DFT results

Formula  Space group  Method  Result
MgMn  Pm-3m, no. 221  PBEsol  unit cell volume (2 atoms) 32.48 Å³; volume per atom 16.24 Å³
Fe2P-type Pt2Ge  -  optB86b-vdW  unit cell volume (Z = 3) 139.9 Å³
ZrGeO4  Cmmm, no. 65  r2SCAN  unit cell volume (12 atoms) 133.4 Å³
LiFe6P4  P-6m2, no. 187  SevenNet-0 (machine-learned potential)  conventional cell volume 122.3 Å³; number of atoms in the cell 11; volume per atom 11.12 Å³
KLiNi2O4  P2_1/c, no. 14  r²SCAN+U  unit cell volume 159.8 Å³; number of formula units Z 2
ScSb3SeTe5  Cm, no. 8  LDA  cell volume V (20 atoms) 593.2 Å³; volume per atom 29.66 Å³
Co2Al2SiGe  Imma, no. 74  PBEsol  cell volume 322.9 Å³; number of formula units Z 4
C  Fd-3m, no. 227  BEEF-vdW  unit-cell volume 45.52 Å³; number of atoms in the cell 8
La2OSe2  P2_1/c, no. 14  HSE06  unit cell volume (Z = 4) 492.4 Å³; volume per atom 24.62 Å³
Zn2AsBr  P2, no. 3  PBE+D3(BJ)  unit cell volume (Z = 3) 271.9 Å³
ordered Ta1.5Nb1.5W2Mo2  Cmmm, no. 65  HSE06  volume of the unit cell (28 atoms) 461.0 Å³
RhCoCuNi  C2, no. 5  SevenNet-0 (machine-learned potential)  unit-cell volume 387.1 Å³; number of formula units Z 8
kesterite-type Cu2ZnSnSe4  -  r2SCAN  conventional cell volume 369.8 Å³; number of atoms in the cell 16
Sr4Ag3Mn2O4S4  Ibam, no. 72  r2SCAN  unit cell volume (Z = 4) 1201 Å³; volume per atom 17.66 Å³
V3MoO6  R3  r²SCAN+U  unit cell volume (hexagonal axes) 318.0 Å³; number of formula units Z 3
CdZn4Te5  I-4m2, no. 119  bond-order (force field)  unit cell volume 571.9 Å³; number of formula units Z 2